Calculated properties

formula  symmetry  system  method  remark  S (900 K, doping 1e+18 cm⁻³) [μV K⁻¹]  S (900 K, doping 1e+19 cm⁻³) [μV K⁻¹]  S (900 K, doping 1e+20 cm⁻³) [μV K⁻¹]  S (900 K, doping 1e+21 cm⁻³) [μV K⁻¹]
tetragonal CdSb₂  I4₁22  valence-band holes  r²SCAN+SOC  The undoped crystal's own electrons and holes change the coefficient by 10 μV/K or more up to 10¹⁸ per cm³ at 300 K, up to 10¹⁹ at 600 K and up to 10²⁰ at 900 K, and the second set's often at heavier doping and lower temperature too. Those values, of which some even have their sign reversed, hang on the gap, and on giving electrons and holes the same relaxation time. r2SCAN usually makes a gap too narrow. HSE06 gives these bands a gap of 0.34 eV  -74  -13  263  148
triclinic Ga₂ZnTe₃Se  P1  valence-band holes  HSE06+SOC  -  618  422  242  107
rhombohedral Nb₂O₃  R3̄  valence-band holes  HSE06+SOC  -  229  239  224  73
orthorhombic MgBaSe₂  Cmcm  valence-band holes  r²SCAN+SOC  -  690  492  299  132
monoclinic Cu₂SiS₃  -  valence-band holes  r²SCAN+SOC  -  787  589  392  201
monoclinic NbAlO₄  -  valence-band holes  HSE06+SOC  -  855  657  459  263
ScAuSi  P-6m2  holes  r²SCAN+SOC  The undoped crystal's own electrons and holes change the coefficient by 10 μV/K or more up to 10²⁰ per cm³ at 300 K, up to 10²⁰ at 600 K and up to 10²⁰ at 900 K, and the second set's often at heavier doping and lower temperature too. Those values, of which some even have their sign reversed, hang on the overlap, and on giving electrons and holes the same relaxation time. r2SCAN can close a real gap. HSE06 gives these bands no gap  10  11  14  25
orthorhombic Ru₂BaGe₂  Fddd  valence-band holes  r²SCAN+SOC  The undoped crystal's own electrons and holes change the coefficient by 10 μV/K or more up to 10²¹ per cm³ at 300 K, up to 10²¹ at 600 K and up to 10²¹ at 900 K, and the second set's often at heavier doping and lower temperature too. Those values hang on the overlap, and on giving electrons and holes the same relaxation time. HSE06 gives these bands no gap  17  18  20  35